Task: estimate the r2SCAN result for Ba4La2RuSbO12 (C2/m).
Answer: cell volume 636.4 Å³ and number of atoms in the cell 40

Task: estimate the r2SCAN result for Ca<sub>2</sub>La<sub>2</sub>MgTi<sub>3</sub>O<sub>12</sub> (P1).
Answer: cell volume (Z = 1) 234.8 Å³

Q: What does PBEsol give for NiSi2 (I4/mmm)?
A: The cell volume (Z = 2) is 75.52 Å³.

Task: estimate the PET-OMat-S (machine-learned potential) result for Hf<sub>4</sub>MnCu (P4/mmm).
Answer: cell volume 109.7 Å³ and number of formula units Z 1

Task: estimate the HSE06 result for Rh<sub>2</sub>CuGe (Fm-3m).
Answer: cell volume 207.5 Å³ and number of formula units Z 4

Task: estimate the PET-MAD-S 1.6 (machine-learned potential) result for B2 MgAu (Pm-3m).
Answer: cell volume (Z = 1) 35.24 Å³

Task: estimate the PBE result for AuNiSn2 (P-6m2).
Answer: cell volume (8 atoms) 163.1 Å³

Task: estimate the MACE-MPA-0 (machine-learned potential) result for Y<sub>2</sub>CoIr<sub>2</sub>Rh (C2/m).
Answer: cell volume 211.0 Å³ and number of formula units Z 2

Q: What does BLYP give for InTe (Fm-3m)?
A: The cell volume (8 atoms) is 274.0 Å³.

Q: What does SevenNet-0 (machine-learned potential) give for Li<sub>3</sub>Te<sub>4</sub>TaO<sub>12</sub> (P1)?
A: The cell volume is 295.7 Å³ and the number of atoms in the cell is 20.

Task: estimate the r2SCAN+U result for MnFeSi<sub>2</sub>O<sub>6</sub> (C2/c).
Answer: cell volume 460.0 Å³ and number of formula units Z 4

Q: What does PET-OMat-S (machine-learned potential) give for Ba6Se4S (C2/m)?
A: The cell volume (Z = 2) is 870.6 Å³.

Q: What does r2SCAN give for Fr<sub>6</sub>Se<sub>2</sub>IBr (P-6m2)?
A: The cell volume is 594.0 Å³ and the number of formula units Z is 1.

Q: What does RPBE give for NiCuGe<sub>2</sub> (Pnnm)?
A: The cell volume is 123.1 Å³ and the number of atoms in the cell is 8.

Q: What does HSE06 give for Sc<sub>3</sub>FeAg<sub>2</sub> (Cmmm)?
A: The cell volume is 443.1 Å³, the number of formula units Z is 4 and the volume per atom is 18.46 Å³.

Q: What does SevenNet-0+D3(BJ) (machine-learned potential) give for Sr2BiNbO6 (I4/m)?
A: The cell volume is 298.6 Å³, the number of atoms in the cell is 20 and the volume per atom is 14.93 Å³.

Q: What does r2SCAN+D3(BJ) give for Al<sub>4</sub>HfZrN<sub>4</sub> (P2/m)?
A: The cell volume is 113.6 Å³, the number of formula units Z is 1 and the volume per atom is 11.36 Å³.

Q: What does r2SCAN give for HfZrVN3 (P3m1) (remark: doubtful)?
A: The cell volume (6 atoms) is 64.77 Å³.

Task: estimate the r2SCAN result for ZrTa<sub>2</sub>Hf<sub>3</sub> (P4/mmm).
Answer: cell volume 125.3 Å³, number of formula units Z 1 and volume per atom 20.88 Å³

Q: What does r2SCAN give for Ti<sub>8</sub>Rh<sub>7</sub>Al<sub>15</sub> (Imm2)?
A: The cell volume is 897.6 Å³ and the number of atoms in the cell is 60.

Task: estimate the PBEsol result for ZnCdGe<sub>2</sub>P<sub>2</sub>As<sub>2</sub> (C2).
Answer: cell volume 356.3 Å³ and number of formula units Z 2

Q: What does r2SCAN give for MnAg<sub>3</sub>S<sub>4</sub> (I-42m)?
A: The cell volume (16 atoms) is 346.2 Å³.

Task: estimate the r2SCAN+rVV10 result for SrAg2Sb2 (P4/nmm).
Answer: cell volume (Z = 2) 257.2 Å³ and volume per atom 25.72 Å³

Task: estimate the r2SCAN result for Ni9PbGe2 (P-3m1).
Answer: cell volume 141.8 Å³ and number of atoms in the cell 12